Within MACE-MPA-0 (machine-learned potential), Ag6AlBi [Pmm2, orthorhombic] is found to have a unit cell volume of 155.2 Å³, a number of atoms in the cell of 8 and a volume per atom of 19.40 Å³.
MnRu [Pnma, orthorhombic] was studied in r2SCAN meta-GGA, where its unit cell volume (Z = 4) equals 107.7 Å³.
Se (selenium) [C2221, orthorhombic] was studied in PET-OMat-S+D3(BJ) (machine-learned potential) (remark: doubtful: it relaxed to a cell whose proportions differ from the given one's by over 8%), where its unit cell volume (8 atoms) equals 219.4 Å³ and its volume per atom equals 27.42 Å³.
Cu3Cd2Al3Te6Se2 [P2, monoclinic] was studied in r2SCAN meta-GGA, where its unit cell volume (Z = 1) equals 443.2 Å³.
Sc6Ti2O13 [Amm2, orthorhombic] was studied in DFT-LDA, where its unit cell volume equals 514.1 Å³ and its number of atoms in the cell equals 42.
SrS2 (strontium disulfide) [I4/mcm, tetragonal] was studied in r2SCAN meta-GGA, where its unit cell volume (Z = 4) equals 288.5 Å³.
Y3PSb2 [C2/m] was studied in DFT (PBEsol), where its unit cell volume (12 atoms) equals 314.4 Å³ and its volume per atom equals 26.20 Å³.
B2 CoFe was studied in DFT (PBE), where its unit cell volume (2 atoms) equals 23.04 Å³.
Within DFT (PBEsol), Ag3Sn [I4/mmm, tetragonal] is found to have a unit cell volume (Z = 2) of 145.5 Å³.
Within r²SCAN+rVV10, GaNb4Te4Se4 [F-43m, cubic] is found to have a unit cell volume (Z = 4) of 1316 Å³ and a volume per atom of 25.31 Å³.
TlSe (thallium monoselenide) [Fm-3m, cubic] was studied in DFT (PBE), where its unit cell volume (Z = 4) equals 222.8 Å³.
Within r²SCAN+rVV10, CaSnCl4 [C2/m, monoclinic] is found to have a unit cell volume of 342.8 Å³ and a number of atoms in the cell of 12.
Within rev-vdW-DF2, TaWNb2C4 [Pmm2, orthorhombic] is found to have a unit cell volume (Z = 1) of 90.50 Å³.
L12 Fe3Ga [Pm-3m, cubic] was studied in DFT (PBE), where its unit cell volume equals 48.87 Å³ and its number of atoms in the cell equals 4.
Within DFT (PBE), WS3 [P6/mmm] is found to have a unit cell volume (Z = 3) of 335.8 Å³.
NaNO [C2/m, monoclinic] was studied in HSE06 hybrid DFT, where its unit cell volume equals 142.9 Å³ and its number of formula units Z equals 4.
GaCu [P3m1, trigonal] was studied in PET-OMAD-S (machine-learned potential), where its unit cell volume equals 55.45 Å³, its number of formula units Z equals 2 and its volume per atom equals 13.86 Å³.
Within r²SCAN+rVV10, Ti3Bi [P4/mmm, tetragonal] is found to have a unit cell volume (4 atoms) of 74.88 Å³ and a volume per atom of 18.72 Å³.
Within mBEEF, Ti5TaSb2 [P-4m2, tetragonal] is found to have a unit cell volume (Z = 1) of 139.1 Å³.
Within DFT (PBE), In3Al2P5 [Imm2, orthorhombic] is found to have a unit cell volume (20 atoms) of 480.0 Å³.
Ba2Mo2NO5 [P4/mmm] was studied in MS-PBEl, where its unit cell volume equals 133.4 Å³ and its number of atoms in the cell equals 10.
Within r²SCAN+rVV10, OsSbTe [P21/c, monoclinic] is found to have a unit cell volume (Z = 4) of 266.9 Å³.
Ba11Ga9C60 [Amm2, orthorhombic] was studied in r²SCAN+rVV10, where its unit cell volume equals 2421 Å³ and its number of formula units Z equals 2.
Within vdW-DF3-opt2, ZrTiAg2Si4 [P4mm] is found to have a unit cell volume of 129.0 Å³ and a number of formula units Z of 1.
Within DFT (PBEsol), α′-Ag3In [Pm-3m] is found to have a unit cell volume (4 atoms) of 70.96 Å³ and a volume per atom of 17.74 Å³.
Within r²SCAN+D3(BJ), In3Ga5Se5S3 [P3m1, trigonal] is found to have a unit cell volume (16 atoms) of 402.8 Å³.
Within MACE-MPA-0 (machine-learned potential), Hf2PbSiO8 [I-4m2] is found to have a unit cell volume (Z = 2) of 302.1 Å³.
Within DFT (PBEsol), wolframite-type scandium niobate [P2/c, monoclinic] is found to have a unit cell volume of 138.1 Å³, a number of formula units Z of 2 and a volume per atom of 11.51 Å³.
Pd4Cu3In2 [C2/m, monoclinic] was studied in DFT (PBEsol), where its unit cell volume (18 atoms) equals 263.5 Å³ and its volume per atom equals 14.64 Å³.
Sr3Ga3Si2TaO14 [P321] was studied in DFT (PBEsol), where its unit cell volume (23 atoms) equals 301.1 Å³.
AlGe [P-1] was studied in r2SCAN meta-GGA, where its unit cell volume (4 atoms) equals 84.68 Å³.
Within BEEF-vdW, CdPbP2 [I-42d, tetragonal] is found to have a unit cell volume (Z = 4) of 454.8 Å³.